Simulation summary

Tm2TiO5 (space group Pnma), interstitial Cl
functional: the study of a defect in HSE06 (with r2SCAN's lattice and size correction)
remark: 4f levels left out
donor level below the CBM (HSE06): 3.95 eV
HSE06 defect acceptor level above the VBM: 1.31 eV
min(ET − EV, EC − ET) for the deepest defect level in HSE06: 1.31 eV

orthorhombic yttrium molybdate (space group Pbcn), Ti_Y
functional: the study of a defect in HSE06 (with r2SCAN's lattice and size correction)
donor level below the CBM (HSE06): 1.97 eV
HSE06 defect acceptor level above the VBM: 5.24 eV
min(ET − EV, EC − ET) for the deepest defect level in HSE06: 1.97 eV

CaCdO2 (space group I41/amd), O vacancy
functional: the study of a defect in HSE06 (with r2SCAN's lattice and size correction)
donor level below the CBM (HSE06): 0.56 eV
depth of the deepest anion vacancy level from the nearest band edge (HSE06): 0.88 eV

Sn2WO5 (space group P21/c), Si_i
functional: the study of a defect in HSE06 (with r2SCAN+rVV10's lattice and size correction)
donor level below the CBM (HSE06): 0.39 eV
min(ET − EV, EC − ET) for the deepest defect level in HSE06: 1.11 eV

boron monoselenide (space group R-3m), H_i
functional: the study of a defect in HSE06 (with r2SCAN+rVV10's lattice and size correction)
donor level below the CBM (HSE06): 1.42 eV
HSE06 defect acceptor level above the VBM: 1.17 eV
min(ET − EV, EC − ET) for the deepest defect level in HSE06: 1.17 eV
H⁺ interstitial formation energy at the valence band edge with respect to gas-phase H2 (HSE06 hybrid functional): 1.71 eV

antifluorite dimagnesium silicide, Sb_Si
functional: a hydrogen-like model (on r2SCAN's band mass)
remark: a hydrogen-like estimate
donor level below the CBM (HSE06): 0.01 eV
min(ET − EV, EC − ET) for the deepest defect level in HSE06: 0.01 eV

BaSrTi2O6 (space group I4mm), Ca on Ti's site
functional: the study of a defect in HSE06 (with r2SCAN's lattice and size correction)
donor level below the CBM (HSE06): 3.04 eV
HSE06 defect acceptor level above the VBM: 0.34 eV
min(ET − EV, EC − ET) for the deepest defect level in HSE06: 0.38 eV